{"formula": "zinc-blende Si₀.₅Sn₀.₅", "xc": "PBE", "unit cell volume (8 atoms) [Å³]": 223.4, "volume per atom [Å³]": 27.93}
{"formula": "MgZn3Hg2S2Se4", "sg": "Cm", "xc": "r²SCAN", "volume of the conventional unit cell (Z = 2) [Å³]": 582.2}
{"formula": "KLi₂OsBr₈", "sg": "#2", "xc": "r²SCAN+rVV10", "unit-cell volume [Å³]": 352.7, "number of formula units Z": 1}
{"formula": "CePtH", "sg": "Cmcm", "xc": "r²SCAN", "volume of the conventional unit cell [Å³]": 200.9, "number of atoms in the cell": 12}